Simulation summary

At the r2SCAN level, Ca4PtCu3 (Pmm2, orthorhombic) shows a CIE 1976 lightness of 80, a CIELAB a* of -2, a colour coordinate b* of 7 and a colour coordinate C* (CIELAB) of 7.

According to r2SCAN, SrAgIn4 (Cmcm) has a CIE 1976 lightness of 88, a CIELAB a* of 0.00, a colour coordinate b* of 3 and a colour coordinate C* (CIELAB) of 3.

At the r2SCAN+rVV10 level, Th2AsI2 (P-3m1, trigonal) shows a CIE 1976 lightness of 60, a CIELAB a* of -1, a colour coordinate b* of 25 and a colour coordinate C* (CIELAB) of 25.

According to r2SCAN, SrPdAuZn (R3m, rhombohedral) has a CIE 1976 lightness of 80, a CIELAB a* of 4, a colour coordinate b* of 10 and a colour coordinate C* (CIELAB) of 10.

At the r2SCAN level, ZrCu2Zn3 (P63/mmc, hexagonal) shows a CIE 1976 lightness of 79, a CIELAB a* of 3, a colour coordinate b* of 11 and a colour coordinate C* (CIELAB) of 11.

At the r2SCAN level, BaRh2SnGe (I4mm, tetragonal) shows a CIE 1976 lightness of 74, a CIELAB a* of 0.00, a colour coordinate b* of 0.00 and a colour coordinate C* (CIELAB) of 0.00.

At the r2SCAN level, CaPd2Al (R-3m, rhombohedral) shows a CIE 1976 lightness of 77, a CIELAB a* of 9, a colour coordinate b* of 2 and a colour coordinate C* (CIELAB) of 9.

According to r2SCAN, BaIrGa (P63/mmc, hexagonal) has a CIE 1976 lightness of 80, a CIELAB a* of -1, a colour coordinate b* of 3 and a colour coordinate C* (CIELAB) of 3.

At the r2SCAN level, TiZn3Ga3 (R-3m, rhombohedral) shows a CIE 1976 lightness of 79, a CIELAB a* of -1, a colour coordinate b* of -1 and a colour coordinate C* (CIELAB) of 1.

According to r2SCAN, Pd8Ga2Sn (C2/m, monoclinic) has a CIE 1976 lightness of 80, a CIELAB a* of 0.00, a colour coordinate b* of 6 and a colour coordinate C* (CIELAB) of 6.

At the r2SCAN level, ordered Mg0.5Zn0.5Au (P4/mmm, tetragonal) shows a CIE 1976 lightness of 92, a CIELAB a* of -3, a colour coordinate b* of -2 and a colour coordinate C* (CIELAB) of 4.

At the r2SCAN level, Ti2RhCu (I4/mmm, tetragonal) shows a CIE 1976 lightness of 73, a CIELAB a* of 4, a colour coordinate b* of 4 and a colour coordinate C* (CIELAB) of 6.